Within DFT (r2SCAN), NbVAu [P-1, #2] is found to have a cell volume per atom of 16.4 Å³/atom.
Within DFT (r2SCAN), Sc2IrAg [Fm-3m, #225] is found to have a lightness (L*) of 71, a color coordinate a* of 7, a CIE 1976 b* coordinate of 10 and a C* of 12.
Within r²SCAN+U, CaVF4 [I4_1md, #109] is found to have a Curie point temperature of 2.3 K, a T_MF of 3.5 K, a T_CW of 3.5 K, a magnon bandwidth of 1.2 meV, a spin-wave stiffness of 1.6 meV Å² and a micromagnetic exchange stiffness of 0.02 pJ/m.
BaYCuS3 [Cmcm] was studied in DFT (r2SCAN), where its constant-volume specific heat capacity at 298 K equals 0.362 J g⁻¹ K⁻¹.
Within DFT (r2SCAN), Ni5RuGa6 [Cmmm] is found to have a n(Ga 4p) per atom summed over filled states of 2.3 and an occupied Ga 4p band center relative to the Fermi level of -4.78 eV.
the interface between ReO3 and GaP(001) was studied in DFT (r2SCAN), where its energy per unit interface area equals -0.79 J/m^2.
ordered Rb0.5Na0.5OsO4 [C2/m, #12] was studied in hybrid DFT (HSE06), where its computed minimum direct energy gap equals 1.54 eV.
CaTiAs2 [R-3m, #166] was studied in DFT (r2SCAN), where its spectral position of the reflectivity minimum equals 580 nm and its reflectance R(λ_dip) equals 32 %.
Within WC, WC-type hafnium monosulfide (11-20) (t_film = 8.4 Å) (remark: doubtful: it includes the strain energy of another functional's geometry) is found to have a specific surface energy of 2.10 J/m^2.
Within DFT (PBEsol), V4MoAl [P4/mmm, #123] (under 6 GPa pressure) is found to have a min. optical phonon freq. at Γ (imag. as negative) of 106.3 1/cm.
CaZnAl [Pnma, #62] was studied in DFT (r2SCAN), where its Bader partial charge averaged over Ca sites equals 1.33 e, its Bader partial charge averaged over Zn sites equals -1.31 e and its Bader partial charge averaged over Al sites equals -0.03 e.
Within vdW-DF2, YZn2Ge2 [P-3m1] is found to have a cell volume per atom of 22.6 Å³/atom.
Ba2Pt3ZnSi4 [P-4m2, #115] was studied in DFT (r2SCAN), where its ratio of absorption cross-section to particle volume for a small sphere suspended in water at wavelengths of 400 to 700 nm equals 26 μm²/μm³ and its ratio of absorption cross-section to particle volume for a small sphere suspended in water at wavelengths of 700 to 1350 nm equals 6.4 μm²/μm³.
The (010) surface of Hf2CoAu [P21/m] (4.2 Å film) was studied in hybrid DFT (HSE06) (remark: doubtful: it includes the strain energy of another functional's geometry), where its specific surface energy equals 1.89 J/m^2.
Within DFT (r2SCAN), In5GaS6 [P2_1/m, #11] is found to have a main component V_zz of the EFG tensor at Ga of -0.91 ×10²¹ V/m², an asymmetry parameter of the electric field gradient at Ga of 0.79, a Ga quadrupolar coupling magnitude of 3.78 MHz and a highest Ga NQR frequency of 2.07 MHz.
Substitutional Se on the P site in alpha-zinc diphosphide (on the 8b lattice site at 0.01, 0.02, 0.37) was studied in r²SCAN with HSE06 band edges, where its spectral width of the emission at T = 300 K (h⁺ capture, initial q = 0) equals 0.43 eV.
Sc4Pd2CuZn [R-3m, #166] was studied in DFT (r2SCAN), where its ratio of absorption cross-section to particle volume for a small sphere suspended in water at wavelengths of 400 to 700 nm equals 27 μm²/μm³ and its ratio of absorption cross-section to particle volume for a small sphere suspended in water at wavelengths of 700 to 1350 nm equals 8.5 μm²/μm³.
Within GW (G0W0 from r²SCAN), RbTl(SO4)2 [R32, #155] is found to have a computed minimum direct energy gap of 5.04 eV, a VBM quasiparticle weight Z of 0.76, a quasiparticle weight at the conduction band minimum of 0.82, a computed band gap in the presence of spin-orbit coupling of 5.01 eV and a computed spin-orbit-corrected direct band-gap energy of 5.04 eV.
The (001) surface of CaAgF3 [Pnma] (ending in 2 F over F) was studied in DFT (r2SCAN), where its occupied surface-state level above the bulk VBM equals 0.14 eV and its half the trace of the surface stress tensor (tensile positive) equals 1.1 N/m.
Ta3B2 [P4/mbm, #127] was studied in DFT (r2SCAN), where its shear modulus of elasticity equals 200 GPa and its Young's modulus equals 482 GPa.
Within hybrid DFT (HSE06), LiGdAuAl [F-43m, #216] is found to have a computed energy gap of 0.43 eV.
Within hybrid DFT (HSE06), a freestanding sheet of MnRhCl6 [C2, #5] (layer count 1) is found to have a conduction band minimum below the vacuum level of 6.31 eV.
Cs2NaMnF6 [C2/m, #12] was studied in r²SCAN+U and HSE06, where its high-frequency relative permittivity equals 2.26, its phonon contribution to the static permittivity equals 4.22, its n equals 1.50, its birefringence Δn equals 0.023, its normal-incidence reflectance below the band gap equals 0.040 and its α_el equals 12.1 Å³ per formula unit.
Within DFT (r2SCAN), CoSbSe [P213] is found to have a n(Se 4p) per atom summed over filled states of 4.5 and a band center ε_4p − E_VBM of occupied Se states of -3.74 eV.
Within r²SCAN+rVV10 and r²SCAN, In2Se5 [Cc, #9] is found to have an elastic tensor component C44 of 7.1 GPa, an elastic tensor component C55 of 6.7 GPa, an elastic tensor component C66 of 10.4 GPa, an elastic tensor component C15 of 0.3 GPa, an elastic tensor component C25 of 1.4 GPa and an elastic tensor component C35 of 2.2 GPa.
Within DFT (r2SCAN), AgMo6Se4S4 [P1] is found to have a Drude plasma frequency of 1.30 eV, a v_F,rms of 1.59 ×10⁵ m/s, a ρ·λ of 50.5 ×10⁻¹⁶ Ω m², a lowest free-carrier plasma energy of 1.12 eV, a maximum plasma frequency of 1.50 eV and a ρλ along the most favorable axis of 38.4 ×10⁻¹⁶ Ω m².
CaPdNiGa2 [I-4m2] (at 2.5 GPa) was studied in BLYP, where its density of states within about 0.2 eV of the Fermi energy equals 0.543 states/eV per atom.
Within r²SCAN+U, Co2HAsO6 [P1, #1] is found to have an energy above the convex hull of 76 meV atom⁻¹ and a mass density of 5.18 g/cc.
NbAsO3 [C2/c, #15] was studied in r²SCAN+rVV10, where its cell volume per atom equals 14.0 Å³/atom.
Within DFT (r2SCAN), Zr5Mn4Al [Pmmm, #47] is found to have a formation energy per atom of -0.11 eV atom⁻¹.
Within strained cells' levels (r²SCAN, without spin-orbit coupling), CuPt-ordered InGaP2 [R3m] is found to have a hole deformation potential of 2.9 eV.
Within DFT (r2SCAN), NdGeSi [Imma, #74] is found to have a n(Si 3p) per atom summed over filled states of 2.8 and an occupied Si 3p band center relative to the Fermi level of -3.99 eV.